First-principles data

When W (Im-3m) is measured, the plasma energy is 6.4 eV. Calculations on β-tungsten with PBEsol + SOC yield a temperature coefficient of resistance (TCR) at room temperature of 0.36 % per K, an electrical resistivity at 77 K of 4.1 μΩ cm, a current-weighted MFP at room temperature of 8.7 nm, a Drude scattering time τ at room temperature of 16 fs, a Wiedemann–Franz estimate of κe at room temperature of 27 W m-1 K-1 and an unscreened plasma frequency of 3.3 eV.
Calculations on tetragonal AsZr₃ (P4₂/n, no. 86) with PBEsol yield a temperature coefficient of resistance (TCR) at room temperature of 0.36 % per K, an electrical resistivity at 77 K of 37 μΩ cm, a lowest 8 nm nanowire resistivity among the three axes at room temperature of 220 μΩ cm, a current-weighted MFP at room temperature of 1.6 nm, a Drude scattering time τ at room temperature of 8.4 fs and a Wiedemann–Franz estimate of κe at room temperature of 3.2 W m-1 K-1.
Calculations on tetragonal Ta₃W (P4/mmm, no. 123) with PBEsol + SOC yield a temperature coefficient of resistance (TCR) at room temperature of 0.35 % per K, an electrical resistivity at 77 K of 1.8 μΩ cm, a lowest 8 nm nanowire resistivity among the three axes at room temperature of 16 μΩ cm, a current-weighted MFP at room temperature of 5.5 nm, a Drude scattering time τ at room temperature of 7.1 fs and a Wiedemann–Franz estimate of κe at room temperature of 69 W m-1 K-1.
Calculations on breithauptite (nickel antimonide) (P6₃/mmc, no. 194) with PBEsol + SOC yield a temperature coefficient of resistance (TCR) at room temperature of 0.36 % per K, an electrical resistivity at 77 K of 1.5 μΩ cm, a lowest 8 nm nanowire resistivity among the three axes at room temperature of 22 μΩ cm, a current-weighted MFP at room temperature of 12 nm, a Drude scattering time τ at room temperature of 14 fs and a Wiedemann–Franz estimate of κe at room temperature of 82 W m-1 K-1.